Computed values

crystal, symmetry, theory, result
Y₃RuSn₃, C2/m, r2SCAN, plasma energy 2.44 eV; r.m.s. Fermi speed 3.07 ×10⁵ m/s; product of resistivity and mean free path 28.0 ×10⁻¹⁶ Ω m²; minimum unscreened plasma frequency 1.76 eV; Drude plasma energy (maximum over directions) 2.89 eV; best-axis ρλ 21.9 ×10⁻¹⁶ Ω m²
Mg₆InBi₅, P-1, r2SCAN+rVV10, plasma energy 3.04 eV; r.m.s. Fermi speed 5.64 ×10⁵ m/s; product of resistivity and mean free path 32.6 ×10⁻¹⁶ Ω m²; minimum unscreened plasma frequency 2.40 eV; Drude plasma energy (maximum over directions) 3.97 eV; best-axis ρλ 21.5 ×10⁻¹⁶ Ω m²
LiPuIr, P4/nmm, r2SCAN, plasma energy 1.81 eV; r.m.s. Fermi speed 1.72 ×10⁵ m/s; product of resistivity and mean free path 28.2 ×10⁻¹⁶ Ω m²; minimum unscreened plasma frequency 1.71 eV; Drude plasma energy (maximum over directions) 2.00 eV; best-axis ρλ 25.2 ×10⁻¹⁶ Ω m²
Sc2CuAs, P21/m, r2SCAN, plasma energy 2.93 eV; r.m.s. Fermi speed 2.85 ×10⁵ m/s; product of resistivity and mean free path 17.7 ×10⁻¹⁶ Ω m²; minimum unscreened plasma frequency 2.35 eV; Drude plasma energy (maximum over directions) 3.26 eV; best-axis ρλ 14.0 ×10⁻¹⁶ Ω m²
Eu₂VMoO₆, P-1, r2SCAN+U, plasma energy 0.37 eV; r.m.s. Fermi speed 0.23 ×10⁵ m/s; product of resistivity and mean free path 94.5 ×10⁻¹⁶ Ω m²; minimum unscreened plasma frequency 0.15 eV; Drude plasma energy (maximum over directions) 0.57 eV; best-axis ρλ 44.7 ×10⁻¹⁶ Ω m²
NiRhZnIn, F-43m, r2SCAN, plasma energy 5.66 eV; r.m.s. Fermi speed 5.91 ×10⁵ m/s; product of resistivity and mean free path 10.7 ×10⁻¹⁶ Ω m²; current spin polarization 20 %
BaIn, Cmcm, r2SCAN, plasma energy 2.00 eV; r.m.s. Fermi speed 4.54 ×10⁵ m/s; product of resistivity and mean free path 61.8 ×10⁻¹⁶ Ω m²; minimum unscreened plasma frequency 1.88 eV; Drude plasma energy (maximum over directions) 2.15 eV; best-axis ρλ 58.2 ×10⁻¹⁶ Ω m²
Sc₂PtAuGa₄, Amm2, r2SCAN, plasma energy 3.55 eV; r.m.s. Fermi speed 5.89 ×10⁵ m/s; product of resistivity and mean free path 24.6 ×10⁻¹⁶ Ω m²; minimum unscreened plasma frequency 2.53 eV; Drude plasma energy (maximum over directions) 4.18 eV; best-axis ρλ 17.7 ×10⁻¹⁶ Ω m²
Ni₇Pt₅, P2, r2SCAN, plasma energy 4.78 eV; r.m.s. Fermi speed 3.79 ×10⁵ m/s; product of resistivity and mean free path 9.96 ×10⁻¹⁶ Ω m²; minimum unscreened plasma frequency 4.12 eV; Drude plasma energy (maximum over directions) 5.49 eV; best-axis ρλ 8.46 ×10⁻¹⁶ Ω m²
La2W2N5, P4/mmm, r2SCAN, plasma energy 3.89 eV; r.m.s. Fermi speed 5.91 ×10⁵ m/s; product of resistivity and mean free path 21.2 ×10⁻¹⁶ Ω m²; minimum unscreened plasma frequency 3.10 eV; Drude plasma energy (maximum over directions) 4.22 eV; best-axis ρλ 19.4 ×10⁻¹⁶ Ω m²
Er₆Zn₂₃, Fm-3m, r2SCAN, plasma energy 3.39 eV; r.m.s. Fermi speed 4.97 ×10⁵ m/s; product of resistivity and mean free path 22.9 ×10⁻¹⁶ Ω m²
La₂CuZnAl₆, P4mm, r2SCAN, plasma energy 3.29 eV; r.m.s. Fermi speed 6.42 ×10⁵ m/s; product of resistivity and mean free path 32.8 ×10⁻¹⁶ Ω m²; minimum unscreened plasma frequency 2.18 eV; Drude plasma energy (maximum over directions) 3.73 eV; best-axis ρλ 27.1 ×10⁻¹⁶ Ω m²
Mg₃CrHf₂N₆, C2/m, r2SCAN, plasma energy 1.29 eV; r.m.s. Fermi speed 1.60 ×10⁵ m/s; product of resistivity and mean free path 54.8 ×10⁻¹⁶ Ω m²; minimum unscreened plasma frequency 0.54 eV; Drude plasma energy (maximum over directions) 1.60 eV; best-axis ρλ 37.7 ×10⁻¹⁶ Ω m²
Ag2Zn3Ga2, C2/m, r2SCAN, plasma energy 7.93 eV; r.m.s. Fermi speed 11.3 ×10⁵ m/s; product of resistivity and mean free path 9.48 ×10⁻¹⁶ Ω m²; minimum unscreened plasma frequency 5.90 eV; Drude plasma energy (maximum over directions) 8.98 eV; best-axis ρλ 7.64 ×10⁻¹⁶ Ω m²
Co₂Ni, I4₁/amd, r2SCAN, plasma energy 6.41 eV; r.m.s. Fermi speed 4.82 ×10⁵ m/s; product of resistivity and mean free path 8.12 ×10⁻¹⁶ Ω m²; minimum unscreened plasma frequency 6.25 eV; Drude plasma energy (maximum over directions) 6.49 eV; best-axis ρλ 7.58 ×10⁻¹⁶ Ω m²
GdCoSi₂, Cmcm, r2SCAN, plasma energy 3.46 eV; r.m.s. Fermi speed 4.26 ×10⁵ m/s; product of resistivity and mean free path 18.9 ×10⁻¹⁶ Ω m²; minimum unscreened plasma frequency 2.18 eV; Drude plasma energy (maximum over directions) 4.32 eV; best-axis ρλ 13.1 ×10⁻¹⁶ Ω m²
HfZr₄Co₅, P4/mmm, r2SCAN, plasma energy 4.56 eV; r.m.s. Fermi speed 5.14 ×10⁵ m/s; product of resistivity and mean free path 12.8 ×10⁻¹⁶ Ω m²; minimum unscreened plasma frequency 4.08 eV; Drude plasma energy (maximum over directions) 4.78 eV; best-axis ρλ 11.7 ×10⁻¹⁶ Ω m²
SmCuSn, P63/mmc, r2SCAN, plasma energy 2.82 eV; r.m.s. Fermi speed 5.29 ×10⁵ m/s; product of resistivity and mean free path 35.1 ×10⁻¹⁶ Ω m²; minimum unscreened plasma frequency 1.99 eV; Drude plasma energy (maximum over directions) 3.16 eV; best-axis ρλ 29.5 ×10⁻¹⁶ Ω m²
Au6GaBi, P4/mmm, r2SCAN, plasma energy 5.14 eV; r.m.s. Fermi speed 7.93 ×10⁵ m/s; product of resistivity and mean free path 16.2 ×10⁻¹⁶ Ω m²; minimum unscreened plasma frequency 5.05 eV; Drude plasma energy (maximum over directions) 5.18 eV; best-axis ρλ 15.7 ×10⁻¹⁶ Ω m²
La5Mg2Al, I4/mmm, r2SCAN, plasma energy 2.50 eV; r.m.s. Fermi speed 2.59 ×10⁵ m/s; product of resistivity and mean free path 21.8 ×10⁻¹⁶ Ω m²; minimum unscreened plasma frequency 2.39 eV; Drude plasma energy (maximum over directions) 2.71 eV; best-axis ρλ 18.9 ×10⁻¹⁶ Ω m²
Sn₄SbTe₃, I4/mmm, r2SCAN+rVV10, plasma energy 4.07 eV; r.m.s. Fermi speed 6.44 ×10⁵ m/s; product of resistivity and mean free path 21.5 ×10⁻¹⁶ Ω m²; minimum unscreened plasma frequency 2.94 eV; Drude plasma energy (maximum over directions) 4.53 eV; best-axis ρλ 17.3 ×10⁻¹⁶ Ω m²
Cu2InSi, P21/m, r2SCAN, plasma energy 6.24 eV; r.m.s. Fermi speed 9.22 ×10⁵ m/s; product of resistivity and mean free path 12.5 ×10⁻¹⁶ Ω m²; minimum unscreened plasma frequency 5.88 eV; Drude plasma energy (maximum over directions) 6.73 eV; best-axis ρλ 10.9 ×10⁻¹⁶ Ω m²
Sc₂RuCu, Fm-3m, r2SCAN, plasma energy 5.43 eV; r.m.s. Fermi speed 5.79 ×10⁵ m/s; product of resistivity and mean free path 9.89 ×10⁻¹⁶ Ω m²
V₅Al₃, I4/mmm, r2SCAN, plasma energy 3.29 eV; r.m.s. Fermi speed 2.72 ×10⁵ m/s; minimum unscreened plasma frequency 3.21 eV; Drude plasma energy (maximum over directions) 3.34 eV